Simulation summary

DFT (r2SCAN) predicts that Sc3Ti (Pmm2) has a ΔE_hull of 83 meV atom⁻¹, a cohesive energy Ec of 4.11 eV/atom, a D(EF) of 1.04 per eV per atom, a bare electronic specific heat coefficient γ of 9.80 mJ/(mol K²) and a calculated density of 3.29 g cm⁻³.
DFT (r2SCAN) gives Mn5P (Cmmm, #65) a ΔE_hull of 128 meV atom⁻¹, a cohesive energy Ec of 3.40 eV/atom, a D(EF) of 0.65 per eV per atom, a bare electronic specific heat coefficient γ of 9.12 mJ/(mol K²) and a calculated density of 6.35 g cm⁻³.
DFT (r2SCAN) predicts that SrSnGe (P3m1, #156) has a ΔE_hull of 4 meV atom⁻¹, a cohesive energy Ec of 3.56 eV/atom, a D(EF) of 0.06 per eV per atom, a bare electronic specific heat coefficient γ of 0.42 mJ/(mol K²), a calculated density of 5.27 g cm⁻³ and a SOC-corrected formation energy of -0.584 eV/atom.
DFT (r2SCAN) predicts that Mg2Rh5Si3 (Cmc21, #36) has a ΔE_hull of 49 meV atom⁻¹, a cohesive energy Ec of 5.23 eV/atom, a D(EF) of 0.41 per eV per atom, a bare electronic specific heat coefficient γ of 9.8 mJ/(mol K²) and a calculated density of 7.56 g cm⁻³.